First-principles data

Crystal  Space group  System  Method  Remark  Highest phonon wavenumber at q = 0 (without LO–TO splitting) [cm-1]
ordered In0.2Al0.8Sb0.2As0.8  R3m  -1% (11-20) biaxial strain  PET-OMAD-S (machine-learned potential)  without LO-TO splitting  369